DFT results

r2SCAN run on Mg2Au4Ga [C2/m] finished: Fermi-level density of states = 0.28 per eV per atom